DFT results

dicesium disulfide in Immm by r2SCAN+rVV10 -> volume of the conventional unit cell 331.8 Å³, number of formula units Z 2
Sn1 Ti2 Zn1 in I$\bar{4}$m2 by LDA -> unit cell volume (Z = 2) 131.0 Å³
Ca2SnSiO4IBr in P-1 by r2SCAN+rVV10 -> unit cell volume (20 atoms) 389.6 Å³, volume per atom 19.48 Å³
Mg3WP3 in Cmcm by r2SCAN -> unit cell volume (28 atoms) 516.6 Å³